Task: estimate the HSE06+BSE result for Cd2MgF6 (No. 162).
Answer: binding energy of the lowest Q = 0 exciton 1.204 eV, lowest optically allowed excitonic transition energy 5.074 eV and index of refraction at 589 nm (excitons included) 1.604